{"compound": "ZnGaTeI", "space_group": "P3̄m1, No. 164", "method": "r2SCAN+rVV10", "unit-cell volume [Å³]": 248.2, "number of atoms in the cell": 8}
{"compound": "Ba₃Au₂Cd₂As₄", "space_group": "P3̄m1, No. 164", "method": "PBEsol", "unit-cell volume [Å³]": 292.3, "number of atoms in the cell": 11}
{"compound": "cesium chromium trichloride", "space_group": "C2/c, No. 15", "method": "r2SCAN+U", "unit-cell volume [Å³]": 575.6, "number of atoms in the cell": 20, "volume per atom [Å³]": 28.78}
{"compound": "D022 TaPd₃", "method": "optB86b-vdW", "unit-cell volume [Å³]": 121.7, "number of formula units Z": 2}
{"compound": "1T-platinum disulfide", "method": "r2SCAN+rVV10", "unit-cell volume (Z = 1) [Å³]": 56.05}
{"compound": "La3CuGaS7", "space_group": "P63", "method": "r2SCAN", "unit-cell volume (24 atoms) [Å³]": 548.2}
{"compound": "Y₃HfRh₄", "space_group": "P4/mmm, No. 123", "method": "r2SCAN", "unit-cell volume [Å³]": 154.2, "number of atoms in the cell": 8, "volume per atom [Å³]": 19.27}
{"compound": "Ru₂Ir₄P₃", "space_group": "I4̄m2, No. 119", "method": "r2SCAN", "unit-cell volume (Z = 2) [Å³]": 254.3}
{"compound": "NiPt3", "space_group": "Pnma", "method": "r2SCAN", "unit-cell volume (16 atoms) [Å³]": 231.2}
{"compound": "Tb₅Ni₂Bi", "space_group": "I4/mcm, No. 140", "method": "r2SCAN", "unit-cell volume [Å³]": 797.4, "number of formula units Z": 4}
{"compound": "TiAu₂", "space_group": "I4/mmm, No. 139", "method": "LDA", "unit-cell volume [Å³]": 96.47, "number of atoms in the cell": 6, "volume per atom [Å³]": 16.08}
{"compound": "Ba₂BiInS₅", "space_group": "Cmc2₁, No. 36", "method": "revTPSS", "unit-cell volume (Z = 4) [Å³]": 986.0}